Computed values

crystal, space group, lab value, theory, remark, result
As3Ca2Rh4Zn, P-4m2, -, r²SCAN, -, E_hull 32 meV atom⁻¹; atomisation energy per atom 4.43 eV/atom; electronic density of states at the Fermi level N(E_F) 0.48 per eV per atom; band-structure Sommerfeld coefficient γ_band 11.3 mJ/(mol K²); ρ_calc 7.39 g cm⁻³
ZrAu6Zn5, Cmmm, -, r²SCAN, -, E_hull 44 meV atom⁻¹; atomisation energy per atom 3.08 eV/atom; electronic density of states at the Fermi level N(E_F) 0.28 per eV per atom; band-structure Sommerfeld coefficient γ_band 7.9 mJ/(mol K²); ρ_calc 13.44 g cm⁻³; energy of formation including the spin-orbit interaction -0.292 eV/atom
"amorphous SiAlOxNy (Si:Al = 67:33, O:N = 35:65)", -, -, r2SCAN+rVV10, a learned potential made the glass, vibrational entropy at 300 K 1.36 k_B per atom; ZPE 105 meV atom⁻¹
MoTa5, P-3m1, -, PBEsol+DMFT, -, Sommerfeld parameter γ 13.572 mJ/(mol K²)
BaCa6Mg6, Immm, -, r²SCAN, -, E_hull 46 meV atom⁻¹; atomisation energy per atom 1.95 eV/atom; electronic density of states at the Fermi level N(E_F) 0.90 per eV per atom; band-structure Sommerfeld coefficient γ_band 27.7 mJ/(mol K²); ρ_calc 1.95 g cm⁻³
Ni9Sb2V, P4/mmm, -, r²SCAN, -, E_hull 41 meV atom⁻¹; atomisation energy per atom 4.42 eV/atom; electronic density of states at the Fermi level N(E_F) 0.59 per eV per atom; band-structure Sommerfeld coefficient γ_band 16.6 mJ/(mol K²); ρ_calc 9.46 g cm⁻³; energy of formation including the spin-orbit interaction -0.117 eV/atom
B2CaLaPd2Pt6, P6/mmm, -, r²SCAN, -, E_hull 33 meV atom⁻¹; atomisation energy per atom 5.83 eV/atom; electronic density of states at the Fermi level N(E_F) 0.32 per eV per atom; band-structure Sommerfeld coefficient γ_band 8.9 mJ/(mol K²); ρ_calc 13.22 g cm⁻³; energy of formation including the spin-orbit interaction -0.747 eV/atom
S3Zr8, C2/m, -, r²SCAN, -, E_hull 12 meV atom⁻¹; atomisation energy per atom 5.96 eV/atom; electronic density of states at the Fermi level N(E_F) 0.79 per eV per atom; band-structure Sommerfeld coefficient γ_band 20.6 mJ/(mol K²); ρ_calc 6.38 g cm⁻³
WC-type VN, P-6m2, "VN (B1, Fm-3m): Sommerfeld coefficient = 8.6 mJ/(mol K²) (low-temperature specific heat); VN (NaCl type, Fm-3m): band gap = 0 eV (a metal, no gap)", "PBEsol+DMFT at 600 K, paramagnetic", -, DMFT quasiparticle mass enhancement m*/m_b 1.23; Sommerfeld constant per formula unit calculated within DMFT 0.5 mJ/(mol K²); DMFT instantaneous local magnetic moment 1.66 μB; DMFT local moment m_loc on long timescales 0.00 μB; paramagnetic DMFT band gap 0.0 eV
C10H10AuN2O2S8, P21/c, -, r2SCAN+rVV10, -, E_hull 221 meV atom⁻¹; atomisation energy per atom 4.46 eV/atom; electronic density of states at the Fermi level N(E_F) 0.13 per eV per atom; band-structure Sommerfeld coefficient γ_band 9.9 mJ/(mol K²); ρ_calc 2.58 g cm⁻³; energy of formation including the spin-orbit interaction -0.090 eV/atom
Bi2Sc3Se, Fddd, -, r²SCAN, -, E_hull 47 meV atom⁻¹; atomisation energy per atom 4.33 eV/atom; electronic density of states at the Fermi level N(E_F) 0.44 per eV per atom; band-structure Sommerfeld coefficient γ_band 6.24 mJ/(mol K²); ρ_calc 7.05 g cm⁻³; energy of formation including the spin-orbit interaction -1.116 eV/atom
LuO2, C2/m, -, PBEsol, -, frequency of the lowest Γ-point optical mode (negative values denote imaginary frequencies) 102.2 cm-1; average linear thermal expansion coefficient at 300 K 7.095 10⁻⁶/K; average Grüneisen parameter at 300 K 1.329; isobaric heat capacity C_p at T = 300 K 59.46 J/(mol K); S(298.15 K) 62.91 J/(mol K)